Formula, Symmetry, Functional, Mean density of states in a window of roughly ±0.4 eV centred on EF [states/eV per atom]
monoclinic Ag3AlS4, Pc, DFT-LDA, 0.579